Simulation summary

At the r²SCAN+rVV10 level, C₁₄H₁₁ClN₂O₄S [P2₁] shows a nearest neighbours (C–Cl) of 1.73 Å.
According to r²SCAN, Eu6Mg7H26 [C2/m] has a nearest neighbours (Mg–H) of 1.87 Å and a nearest neighbours (Eu–H) of 2.36 Å.
According to r²SCAN+U, MgNiFe4O8 [R3m] has a nearest neighbours (Fe–O) of 1.90 Å, a nearest neighbours (Mg–O) of 1.95 Å and a nearest neighbours (Ni–O) of 2.05 Å.
At the r²SCAN level, NaClF₂ [P6₃/mmc] shows a nearest neighbours (Cl–F) of 1.88 Å and a nearest neighbours (Na–F) of 2.34 Å.
According to r²SCAN+rVV10, Ca₃PtSn₃Bi₂ [P6̄2m] has a nearest neighbours (Pt–Sn) of 2.84 Å, a nearest neighbours (Ca–Pt) of 3.09 Å and a nearest neighbours (Sn–Bi) of 3.23 Å.
At the r²SCAN+U level, CrTi2F9 [C2] shows a nearest neighbours (Cr–F) of 1.89 Å and a nearest neighbours (Ti–F) of 1.91 Å.
According to r²SCAN+U, Sr₄MnRuO₈ [P4/mmm] has a nearest neighbours (Mn–O) of 1.93 Å, a nearest neighbours (Ru–O) of 1.93 Å and a nearest neighbours (Sr–O) of 2.42 Å.
At the r²SCAN level, Ag₃Ga₆Al [P3̄m1] shows a nearest neighbours (Ga–Al) of 2.72 Å, a nearest neighbours (Ga–Ga) of 2.75 Å and a nearest neighbours (Ag–Ga) of 2.76 Å.